We ran HSE on Ir8Ni (space group Immm) and found that its cell volume V is 246.0 Å³ and its number of atoms in the cell is 18.

When orthorhombic GeTe (germanium telluride) (space group Ibam, No. 72) is calculated with rev-vdW-DF2, the cell volume V (Z = 8) is 572.9 Å³.

When cubic intermetallic Nb<sub>3</sub>Ru (space group Fm-3m, No. 225) is calculated with DFT-LDA, the cell volume V (Z = 4) is 256.5 Å³.

We ran PET-OMat-S (machine-learned potential) on orthorhombic Cd<sub>2</sub>SeTe<sub>2</sub>Zn (space group Imm2, No. 44) and found that its cell volume V is 381.4 Å³ and its number of formula units Z is 2.

When trigonal HfSSe (space group P-3m1, No. 164) is calculated with optB88-vdW, the cell volume V is 141.5 Å³, the number of atoms in the cell is 6 and the volume per atom is 23.59 Å³.

When monoclinic intermetallic Ag<sub>2</sub>Cd<sub>2</sub>InGa (space group Pm, No. 6) is calculated with MACE-MPA-0 (machine-learned potential), the cell volume V (6 atoms) is 123.7 Å³.

We ran GGA-PBEsol on CeIrAl4Ge2 (space group P4/mmm) and found that its cell volume V (Z = 1) is 145.2 Å³.

When monoclinic Mg<sub>7</sub>Zn<sub>16</sub>BeS<sub>24</sub> (magnesium zinc beryllium sulfide) (space group Pm, No. 6) is calculated with r2SCANh, the cell volume V is 970.1 Å³ and the number of formula units Z is 1.

When tetragonal CeThC (cerium thorium carbide) (space group P4/nmm, No. 129) is calculated with r²SCAN, the cell volume V is 145.5 Å³ and the number of atoms in the cell is 6.

When rhombohedral CI<sub>2</sub>Lu<sub>2</sub> (space group R-3m, No. 166) is calculated with r2SCAN+rVV10, the cell volume V (hexagonal axes) is 378.0 Å³ and the number of atoms in the cell is 15.

We ran r2SCANh on cubic CdO<sub>6</sub>Pb<sub>2</sub>Se (space group Fm-3m, No. 225) and found that its cell volume V (Z = 4) is 517.5 Å³.

We ran r²SCAN on wadsleyite (magnesium orthosilicate) and found that its cell volume V (Z = 8) is 537.6 Å³ and its volume per atom is 9.600 Å³.